With r2SCAN meta-GGA, we obtain for Ag2CrSe2F (space group Pmmn) (spins alternating (010) planes) a density of 6.707 g/cm³ and a mean distance to the nearest neighbour of 2.502 Å.